Simulation summary

| Formula | Symmetry | Theory | Result | lab value |
|---|---|---|---|---|
| NaAgBr2 | R-3m | DFT-r2SCAN | D_calc 4.78 g/cm^3; energy relative to competing phases 11 meV per atom; cohesive energy per atom 2.77 eV/atom | - |
| cesium scandium chloride (CsScCl₃) | P6₃/mmc, No. 194 | DFT-PBE | D_calc 3.09 g/cm^3; energy relative to competing phases 19 meV per atom; cohesive energy per atom 3.85 eV/atom | - |
| NbNaB₃H | Cmcm, No. 63 | DFT-r2SCAN | D_calc 3.67 g/cm^3; cohesive energy per atom 5.21 eV/atom; Fermi-level density of states 0.12 per eV per atom | - |
| FeF3 | I4/mcm | r²SCAN+U | D_calc 3.38 g/cm^3; energy relative to competing phases 6 meV per atom | FeF3 (hexagonal): density = 3.52 g/cm³ |
| Ta7Mo2Bi | P4/nmm | r²SCAN+rVV10 | D_calc 14.91 g/cm^3; energy relative to competing phases -4 meV per atom; cohesive energy per atom 7.35 eV/atom; Fermi-level density of states 0.81 per eV per atom | - |
| iron chromium oxide (FeCrO₃) | R32, No. 155 | r²SCAN+U | D_calc 5.20 g/cm^3; energy relative to competing phases 21 meV per atom | FeCrO3 (R-3c): density = 5 g/cm³ |
| intermetallic KHf₃Bi₅ | P6/mmm, No. 191 | r²SCAN+rVV10 | D_calc 9.40 g/cm^3; cohesive energy per atom 4.02 eV/atom; Fermi-level density of states 0.49 per eV per atom | - |
| lithium lanthanum hydride (LiLa₂H₄) | I4/mmm, No. 139 | DFT-r2SCAN | D_calc 5.13 g/cm^3; energy relative to competing phases 127 meV per atom; Fermi-level density of states 0.35 per eV per atom | - |
| Tm₂LiPS₂ | R3m, No. 160 | DFT-r2SCAN | D_calc 5.63 g/cm^3; energy relative to competing phases 25 meV per atom | - |
| Li₂MnO₆H₆ | P31c, No. 159 | DFT-r2SCAN | D_calc 2.66 g/cm^3; energy relative to competing phases 66 meV per atom; cohesive energy per atom 3.96 eV/atom | - |
| lithium zirconium phosphide (LiZrP) | P6₃/mmc, No. 194 | DFT-r2SCAN | D_calc 4.81 g/cm^3; cohesive energy per atom 4.49 eV/atom; Fermi-level density of states 0.313 per eV per atom | - |
| cesium zinc arsenide (CsZnAs) | P6₃/mmc, No. 194 | r²SCAN+rVV10 | D_calc 5.03 g/cm^3; energy relative to competing phases -74 meV per atom; cohesive energy per atom 2.41 eV/atom | - |